## MgIn3(110) surface (space group Pm-3m), terminated by MgIn over 2 In
DFT (r2SCAN) results
work function φ: 3.78 eV

## V2NiSi (space group P4/mmm)
DFT (r2SCAN) results
unsigned quadrupole coupling constant (QCC) of Ni: 18.3 MHz
highest-frequency Ni NQR line: 9.14 MHz
Si-site V_zz: -2.18 ×10²¹ V/m²
Si quadrupolar asymmetry parameter η_Q: 0.00

## ScCu3Al2 (space group P-3m1)
DFT (r2SCAN) results
E_form: -0.32 eV per atom

## Pb8S3Se4Te (space group R3m)
DFT (PBEsol) results
lowest optical-branch frequency at the BZ center (negative for an imaginary mode): 22.77 cm⁻¹

## BaRhP (space group P213)
DFT (r2SCAN) results
bulk modulus B: 88 GPa

## Zr3AlO (space group Cmcm)
r2SCAN+rVV10 results
bulk modulus B: 149 GPa

## α-alumina (space group R-3c), vacant O site next to Mg substituting for Al
hybrid DFT (HSE06) results
binding energy (Mg_Al′ + Vac_O•• → (Mg_Al–Vac_O)•, energy released on pairing): 1.24 eV
binding energy (Mg_Al′ + Vac_O• → (Mg_Al–Vac_O)×, energy released on pairing): 0.79 eV
binding energy (Mg_Al′ + Vac_O× → (Mg_Al–Vac_O)′, energy released on pairing): 0.19 eV

## Y2GeP (space group Cmcm)
DFT (r2SCAN) results
r2SCAN full-QHA average linear CTE at room temperature: 11.0 ppm/K
r²SCAN fraction of the positive part of CTE(300 K) compensated by modes with γ_i < 0: 0.00 %
lowest principal thermal expansivity at room temperature from r²SCAN: 3.9 ppm/K
r2SCAN linear thermal expansion coefficient (LTEC) along the direction of maximum expansion at room temperature: 16.7 ppm/K